Simulation summary

Within DFT-r2SCAN, LiYbO₂ in C2/m, monoclinic is found to have a unit cell volume of 286.8 Å³ and a number of atoms in the cell of 24.